First-principles data

Q: What does r²SCAN+rVV10 give for amorphous Si6Se94 (remark: a learned potential made the glass; this method failed its lab check; its conductivities tend to be low)?
A: The Allen–Feldman thermal conductivity κAF at 300 K is 0.134 W m⁻¹ K⁻¹ and the thermal diffusivity (300 K) is 0.106 mm²/s.